Simulation summary

Al1 Ga3 In1 Sb5 (space group #8) by r2SCAN → formation enthalpy -0.22 eV atom⁻¹
La0.53Zr0.4Te0.07O1.735 glass by r2SCAN (remark: a learned potential made the glass) → dielectric constant κ (static) 24.3
Ni1 Sr1 (space group #194) by r2SCAN+rVV10 → bulk modulus 30 GPa
Ca2 O6 Pt1 Rh1 (space group #12) by r2SCAN → E_above_hull 0.0 meV/atom, cohesive energy E_c 5.09 eV atom⁻¹, density 7.00 g/cm3, formation energy E_f calculated with spin–orbit coupling (SOC) -1.866 eV atom⁻¹
Ag1 Ge1 O5 Sn1 (space group #15) by r2SCAN → valence-band hole effective mass at an angle of 7° to the reciprocal axis a* 3.0 m_0, m_h* (∥ b) 7.0 m_0, hole band mass in a direction inclined at 7° to [001] 22 m_0
Ba2 Br1 Sb1 (space group #166) by HSE06 → computed direct gap E_g^dir 1.57 eV
Ba2 Cu2 In1 O7 Y1 (space group #123) by r2SCAN → E_above_hull 56 meV/atom, cohesive energy E_c 5.14 eV atom⁻¹, density 6.47 g/cm3
Dy2 N3 Tm1 (space group #164) by r2SCAN shifted to the HSE06 gap → n(0) 3.03, optical permittivity ε_opt 9.21, refractive index at a wavelength of 589 nm 2.97, static electronic birefringence 0.003, birefringence at a wavelength of 589 nm 0.009, energy at which direct absorption first reaches 1 per micrometre 1.35 eV
PdTe3 (space group R-3m) by r2SCAN+rVV10 → majority-minus-minority spin polarisation of the current 0.00 %, √⟨v_F²⟩ 10.13 10⁵ m/s, minimum plasma energy ħω_p over all directions 7.20 eV, product of bulk resistivity and electron mean free path 9.1 10⁻¹⁶ Ω m², ρ × λ (best axis) 7.7 10⁻¹⁶ Ω m², ρλ along the worst axis 10.0 10⁻¹⁶ Ω m²
Ba5 O14 P3 (space group #176) by r2SCAN → E_above_hull 0.0 meV/atom, cohesive energy E_c 5.68 eV atom⁻¹, density 4.77 g/cm3
Ag1 La1 Sc1 Zn1 (space group #216) by r2SCAN → electron occupation of the 4d subshell per silver atom 9.7, DOS-weighted average of E − E_F over occupied Ag 4d states -5.15 eV, electron occupation of the 3d subshell per zinc atom 9.9, DOS-weighted average of E − E_F over occupied Zn 3d states -7.17 eV
Mn6 Sn1 Zn1 (space group #6), pressure: 8 GPa by PBEsol → V/N 12.0 Å3/atom
(111)-oriented monoclinic AlNbO4 surface, top layer O, then NbO and Al, from the bulk band edges by HSE06 → surface electron affinity 3.79 eV
Cu1 F6 Fr2 K1 (space group #225) by r2SCAN → E_above_hull 0.0 meV/atom, density 5.92 g/cm3, formation energy E_f calculated with spin–orbit coupling (SOC) -2.561 eV atom⁻¹
C1 Co2 La1 Si2 Y1 (space group #8) by PBEsol → V/N 15.8 Å3/atom
Zr2Rh5Ge (space group Pbam) by r2SCAN (remark: metallic, and in good metals electrons carry most of the heat) → K/μ 2.30, P-wave velocity V_P 5.71 km/s, transverse wave speed c_T 3.00 km/s, mean sound speed 3.35 km/s, Debye temperature θ_D 402 K, κ_L,min 1.1 W/mK
BaCaMgP2 (space group Cmc21), at 300 K by r2SCAN+rVV10 → κ_L along a in a single 100 nm grain 2.7 W/mK, κ_L along b in a single 100 nm grain 1.2 W/mK, c-axis lattice thermal conductivity of a single 100 nm grain 1.9 W/mK
Ba2 In1 Pt2 (space group #15) by r2SCAN → Bader partial charge averaged over Ba sites 1.21 e, Bader partial charge averaged over Pt sites -1.19 e, Bader partial charge averaged over In sites -0.03 e
Mg1 Ni1 O7 P2 (space group #1) by r2SCAN+U → bulk modulus 122 GPa
In1 Pb3 Zr5 (space group #193) by r2SCAN → one-dimensional r.m.s. amplitude of vibration of zirconium atoms at 298 K 0.080 Å, one-dimensional r.m.s. amplitude of vibration of indium atoms at 298 K 0.076 Å, one-dimensional r.m.s. amplitude of vibration of lead atoms at 298 K 0.078 Å
As4 Ca3 Cu2 Mg2 (space group #164), T = 300 K by r2SCAN → cubic anharmonicity of the forces at classical thermal amplitudes as a percentage of the harmonic term 20, percent 4-phonon contribution to τ⁻¹ of heat-carrying phonons 7, tunnelling contribution as a percentage of thermal conductivity 4
TaP (001)/Pt (111) junction by r2SCAN+rVV10 → d_min (film–substrate) 2.57 Å, contact potential across the interface -1.33 eV
Sr2NiIr (space group R3m) by r2SCAN+rVV10 → monolayer thickness between outermost atomic centers 3.80 Å, layer strain upon isolation from the bulk 1.3 %, bulk layer spacing d 8.03 Å, closest interlayer contact distance 4.70 Å
F6 Fe1 Sc1 (space group #148) by r2SCAN+U → total magnetic moment per atom 0.00 Bohr magnetons per atom